Calculated properties

Ti8VCo [P4/m] (double counting: fixed, bands: pbesol, kelvin: 600) was studied in PBEsol+DMFT at 600 K with a fixed double counting, where its magnetic-ion share of the DMFT DOS at the gap edge where that share is smaller (0 if gapless or if a wide band sets the gap) equals 0.00 % and its electronic heat capacity coefficient by DMFT equals 59 mJ/(mol K²). Within DFT-r2SCAN, GaPd6Sc5 [Immm, no. 71] is found to have an E_above_hull of 36 meV atom⁻¹, a cohesion energy of 4.84 eV atom⁻¹, a DOS at the Fermi level of 0.55 per eV per atom, a Sommerfeld parameter γ from the bare DOS at EF of 15.6 mJ/(mol K²) and a D_calc of 7.48 g/cc. Within PBEsol+DMFT at 600 K with a fixed double counting, Ni8Sr3B8 [C2/m, no. 12] is found to have a magnetic-ion share of the DMFT DOS at the gap edge where that share is smaller (0 if gapless or if a wide band sets the gap) of 0.00 % and an electronic heat capacity coefficient by DMFT of 17 mJ/(mol K²). Ti2ON [P4/mmm, no. 123] was studied in DFT-r2SCAN, where its E_above_hull equals 130 meV atom⁻¹, its cohesion energy equals 6.49 eV atom⁻¹, its DOS at the Fermi level equals 0.52 per eV per atom, its Sommerfeld parameter γ from the bare DOS at EF equals 4.88 mJ/(mol K²) and its D_calc equals 5.46 g/cc. TiW2SiC4 [P3m1, no. 156] ((0001) plane strained biaxially by -1%) was studied in PBEsol+DMFT, where its electronic specific heat coefficient Cel/T equals 10.208 mJ/(mol K²). Within DFT-PBEsol, B3 magnesium selenide (MgSe) is found to have a mean linear expansion coefficient α at room temperature of 4.771 ppm/K, an overall Grueneisen parameter (T = 300 K) of 0.472, an isobaric heat capacity at room temperature of 46.06 J/(mol K) and a S_298.15 of 66.20 J/(mol K). As measured, MgSe (phase not stated) has a standard entropy of 62.8 J/(mol K) (298 K). As measured, MgSe (rock salt, Fm-3m) has a heat capacity of 47.98 J/(mol K) (298 K). Within DFT-r2SCAN, InTiHfC [P-6m2, no. 187] is found to have an E_above_hull of 24 meV atom⁻¹, a cohesion energy of 6.05 eV atom⁻¹, a DOS at the Fermi level of 0.26 per eV per atom, a Sommerfeld parameter γ from the bare DOS at EF of 2.44 mJ/(mol K²), a D_calc of 8.97 g/cc and an E_form (SOC) of -0.786 eV atom⁻¹. Within r2SCAN+rVV10, α-hafnium nitride bromide (HfNBr) is found to have a Cv(50 K) of 20.4 J/(mol K), a Cv(100 K) of 37.5 J/(mol K), a Cv(200 K) of 53.4 J/(mol K), a Cv(298 K) of 61.8 J/(mol K), a Cv(600 K) of 70.8 J/(mol K) and a Cv(1000 K) of 73.2 J/(mol K).